Calculated properties

Sn$_{3}$Si$_{5}$ (space group I-42m, No. 121); HSE06 hybrid DFT; volume of the conventional unit cell 401.9 Å³; number of formula units Z 2